Simulation summary

| Compound | Space group | Case | Theory | Remark | Result |
|---|---|---|---|---|---|
| Sc3Rh7P4 | C2/m | - | r²SCAN | - | convex hull distance ΔE_hull 0.0 meV atom⁻¹; cohesive energy Ec 5.70 eV per atom; N(EF) 0.54 per eV per atom; bare Sommerfeld coefficient 17.8 mJ/(mol K²); crystal density 7.93 g/cm3 |
| HfNi4S4 | I-42m | -0.5% biaxial strain in the (110) plane | PBEsol+DMFT | - | electronic specific heat coefficient Cel/T 55.845 mJ/(mol K²) |
| YIrSn | Pnma | - | r²SCAN | - | convex hull distance ΔE_hull 0.0 meV atom⁻¹; cohesive energy Ec 5.74 eV per atom; N(EF) 0.47 per eV per atom; bare Sommerfeld coefficient 3.36 mJ/(mol K²); crystal density 10.43 g/cm3; ΔEf with SOC -0.898 eV per atom |
| BaIn2F8 | C2/m | - | r²SCAN | - | lattice vibrational entropy at 50 K 20 J/(mol K); lattice vibrational entropy at 100 K 74 J/(mol K); lattice vibrational entropy at 200 K 187 J/(mol K); lattice vibrational entropy at 298 K 276 J/(mol K); lattice vibrational entropy at 600 K 453 J/(mol K); lattice vibrational entropy at 1000 K 590 J/(mol K) |
| BaSr2Al5 | P63/mmc | - | r²SCAN | - | convex hull distance ΔE_hull 0.0 meV atom⁻¹; cohesive energy Ec 3.26 eV per atom; N(EF) 0.39 per eV per atom; bare Sommerfeld coefficient 7.28 mJ/(mol K²); crystal density 3.41 g/cm3 |
| Ti3Ta2Co2 | C2/m | - | r²SCAN | - | convex hull distance ΔE_hull 100 meV atom⁻¹; cohesive energy Ec 5.77 eV per atom; N(EF) 0.59 per eV per atom; bare Sommerfeld coefficient 9.80 mJ/(mol K²); crystal density 9.65 g/cm3; ΔEf with SOC -0.140 eV per atom |
| Sr2Ru4Si3Ge | Amm2 | at 2.5 GPa | PBEsol+DMFT | - | electronic specific heat coefficient Cel/T 8.88 mJ/(mol K²) |
| amorphous Ge35Sn12S53 | - | - | r2SCAN+rVV10 | a learned potential made the glass | vibrational entropy at 300 K 4.16 k_B per atom; energy of zero-point motion 34.8 meV atom⁻¹ |
| V6WFe5 | Immm | - | r²SCAN | - | convex hull distance ΔE_hull 63 meV atom⁻¹; cohesive energy Ec 4.99 eV per atom; N(EF) 0.75 per eV per atom; bare Sommerfeld coefficient 21.2 mJ/(mol K²); crystal density 8.18 g/cm3; ΔEf with SOC -0.040 eV per atom |
| HfO2–Al2O3 glass (90.1 mol% HfO2, 9.9 mol% Al2O3) | - | - | r2SCAN+rVV10 | a learned potential made the glass | vibrational entropy at 300 K 2.31 k_B per atom; energy of zero-point motion 71.1 meV atom⁻¹ |
| HgSbP | P3m1 | - | r2SCAN+rVV10 | - | heat capacity Cv at 50 K 37.5 J/(mol K); heat capacity Cv at 100 K 56.4 J/(mol K); heat capacity Cv at 200 K 68.7 J/(mol K); heat capacity Cv at 298 K 72.0 J/(mol K); heat capacity Cv at 600 K 74.1 J/(mol K); heat capacity Cv at 1000 K 74.7 J/(mol K) |
| Ti2Fe2Ir2SnAl | P-4m2 | -1% uniaxial strain along [110] | PBEsol+DMFT | - | electronic specific heat coefficient Cel/T 27.856 mJ/(mol K²) |
| Cr3Si-type Nb3Pt | - | - | PBEsol+DMFT | - | electronic specific heat coefficient Cel/T 17.252 mJ/(mol K²) |
| DyAuAl | Pnma | - | r²SCAN | 4f levels left out | convex hull distance ΔE_hull 0.0 meV atom⁻¹; N(EF) 0.50 per eV per atom; bare Sommerfeld coefficient 3.51 mJ/(mol K²); crystal density 10.4 g/cm3; ΔEf with SOC -0.893 eV per atom |
| Y3Rh4Zn | R-3m | - | r²SCAN | - | convex hull distance ΔE_hull 38 meV atom⁻¹; cohesive energy Ec 5.21 eV per atom; N(EF) 0.32 per eV per atom; bare Sommerfeld coefficient 6.00 mJ/(mol K²); crystal density 8.49 g/cm3 |
| MgPd2 | Pnma | - | r²SCAN | - | heat capacity Cv at 50 K 22.8 J/(mol K); heat capacity Cv at 100 K 47.7 J/(mol K); heat capacity Cv at 200 K 65.4 J/(mol K); heat capacity Cv at 298 K 70.2 J/(mol K); heat capacity Cv at 600 K 73.5 J/(mol K); heat capacity Cv at 1000 K 74.4 J/(mol K) |